HfCu$_{2}$ (space group I4/mmm, No. 139)
functional: DFT (r2SCAN)
unit cell volume: 89.04 Å³
number of atoms in the cell: 6

InGa3Sb4 (space group P-43m)
functional: DFT (PBE)
unit cell volume: 252.8 Å³
number of formula units Z: 1
volume per atom: 31.60 Å³